{"compound": "intermetallic Ta4VW5", "space_group": "P4/mmm", "method": "PET-OMat-S (machine-learned potential)", "conventional cell volume (Z = 1) [Å³]": 166.2}
{"compound": "intermetallic Ni2Ga2Sn", "space_group": "P-3m1", "method": "SCAN+rVV10", "conventional cell volume (5 atoms) [Å³]": 74.18}
{"compound": "rubidium bismuth manganese oxide (Rb2Bi2Mn2O7)", "space_group": "P-3m1", "method": "PBE+U", "conventional cell volume [Å³]": 282.8, "number of formula units Z": 1}
{"compound": "RbBi2", "space_group": "Fd-3m", "method": "HSEsol", "conventional cell volume (Z = 8) [Å³]": 862.1}
{"compound": "NaLiSc2Te4", "space_group": "R-3m", "method": "r²SCAN+rVV10", "conventional cell volume (hexagonal axes) [Å³]": 650.2, "number of formula units Z": 3, "volume per atom [Å³]": 27.09}
{"compound": "barium neptunium titanium oxide (BaNpTiO6)", "space_group": "P-31c", "method": "r²SCAN", "conventional cell volume [Å³]": 289.6, "number of formula units Z": 2}
{"compound": "Sr2ZrPbO6", "space_group": "R3", "method": "LDA", "conventional cell volume (hexagonal axes) [Å³]": 416.7, "number of formula units Z": 3, "volume per atom [Å³]": 13.89}
{"compound": "intermetallic YNiCuZn", "space_group": "R3m", "method": "SevenNet-l3i5 (machine-learned potential)", "conventional cell volume (hexagonal axes, 12 atoms) [Å³]": 206.8}
{"compound": "Na4Br3Cl", "space_group": "Pm-3m", "method": "LDA", "conventional cell volume [Å³]": 186.9, "number of formula units Z": 1}
{"compound": "hafnium tin oxide (HfSnO4)", "space_group": "P-42_1m", "method": "PBEsol", "conventional cell volume [Å³]": 147.7, "number of formula units Z": 2}
{"compound": "Zr4Ag3Pd5Sn4", "space_group": "P-43m", "method": "r²SCAN", "conventional cell volume (16 atoms) [Å³]": 295.6, "volume per atom [Å³]": 18.47}
{"compound": "tantalum tungsten niobium phosphide (TaWNb2P4)", "space_group": "Fmm2", "method": "PET-OMat-S (machine-learned potential)", "conventional cell volume (Z = 4) [Å³]": 501.8}
{"compound": "intermetallic NbAl2", "space_group": "Fm-3m", "method": "r²SCAN", "conventional cell volume (Z = 4) [Å³]": 242.5}
{"compound": "ordered Ge0.5Si0.5O2", "space_group": "C222_1", "method": "PBE", "conventional cell volume [Å³]": 367.2, "number of atoms in the cell": 24}
{"compound": "intermetallic TiTaWRu", "space_group": "P4mm", "method": "MACE-MPA-0 (machine-learned potential)", "conventional cell volume (4 atoms) [Å³]": 63.85}
{"compound": "Ag2La2Sr2SeS5", "space_group": "Cm", "method": "PBEsol", "conventional cell volume [Å³]": 589.7, "number of formula units Z": 2}
{"compound": "2H-copper gallium oxide", "space_group": "P6_3/mmc", "method": "SevenNet-0 (machine-learned potential)", "conventional cell volume (8 atoms) [Å³]": 90.72, "volume per atom [Å³]": 11.34}
{"compound": "D022 Pd3Nb", "space_group": "I4/mmm", "method": "PET-MAD-S 1.6 (machine-learned potential)", "conventional cell volume (8 atoms) [Å³]": 122.4, "volume per atom [Å³]": 15.30}
{"compound": "tin silicide (SnSi9)", "space_group": "I-4m2", "method": "GFN1-xTB (tight binding)", "conventional cell volume [Å³]": 456.6, "number of formula units Z": 2, "volume per atom [Å³]": 22.83}
{"compound": "Ag3CuRb2Fr2Te4", "space_group": "Cm", "method": "PET-MAD-S 1.6 (machine-learned potential)", "conventional cell volume (Z = 2) [Å³]": 865.7, "volume per atom [Å³]": 36.07}
{"compound": "C15 V2Zr", "method": "RPBE", "conventional cell volume [Å³]": 407.3, "number of atoms in the cell": 24, "volume per atom [Å³]": 16.97}
{"compound": "intermetallic VMo2", "space_group": "P2_1/m", "method": "PBEsol", "conventional cell volume (6 atoms) [Å³]": 87.07}
{"compound": "hexagonal close-packed elemental silver", "method": "PBEsol+D3(BJ)", "conventional cell volume (2 atoms) [Å³]": 31.90}
{"compound": "ZnAl2Se4 (zinc aluminum selenide)", "space_group": "Fd-3m", "method": "PBEsol", "conventional cell volume (56 atoms) [Å³]": 1174, "volume per atom [Å³]": 20.97}
{"compound": "ZrNiAuSi2", "space_group": "I-4m2", "method": "PBEsol", "conventional cell volume (10 atoms) [Å³]": 150.5, "volume per atom [Å³]": 15.05}
{"compound": "ordered AlSb0.5As0.5", "space_group": "P-4m2", "method": "PBEsol", "conventional cell volume [Å³]": 104.0, "number of atoms in the cell": 4}
{"compound": "PdTe2 (palladium ditelluride)", "space_group": "Pa-3", "method": "LDA", "conventional cell volume (12 atoms) [Å³]": 280.9}
{"compound": "intermetallic YMnRh2", "space_group": "Pmmm", "method": "PET-OMat-S (machine-learned potential)", "conventional cell volume [Å³]": 68.15, "number of atoms in the cell": 4, "volume per atom [Å³]": 17.04}
{"compound": "PbSb2O6-type nickel antimonate", "method": "PBEsol", "conventional cell volume (Z = 1) [Å³]": 101.8}
{"compound": "indium gallium phosphide (In3GaP4)", "space_group": "P-43m", "method": "r²SCAN", "conventional cell volume [Å³]": 194.2, "number of formula units Z": 1}
{"compound": "AlNbO4 (aluminium niobate)", "space_group": "Pbcn", "method": "PBEsol", "conventional cell volume (Z = 4) [Å³]": 240.5}
{"compound": "intermetallic Fe2MnPtNi4", "space_group": "Pmm2", "method": "PET-OMat-S (machine-learned potential)", "remark": "not the ground state", "conventional cell volume (8 atoms) [Å³]": 96.54}